| Crystal | Space group | Case | Functional | Remark | Result |
|---|---|---|---|---|---|
| o-MgB₁₂C₂ | - | V(C) | DD-RSH-CAM | - | transition level above valence band (-1/-2) 2.28 eV; transition level below conduction band (-1/-2) 0.79 eV |
| RhPSe | P2₁3, No. 198 | I(Se) | r2SCAN with HSE06 band edges | further charges may be stable | transition level above valence band (+1/0) 1.83 eV; transition level below conduction band (+1/0) 0.02 eV |
| Cu2MgSnSe4 | I-4 | Li on Mg's site | r2SCAN with HSE06 band edges | - | transition level above valence band (0/-1) 0.05 eV; transition level below conduction band (0/-1) 0.92 eV |
| luzonite-type In₀.₇₅Ga₀.₂₅As | P4̄3m, No. 215 | V(In) | r2SCAN+rVV10 with HSE06 band edges | further charges may be stable | transition level above valence band (+1/-3) 0.57 eV; transition level below conduction band (+1/-3) 0.02 eV |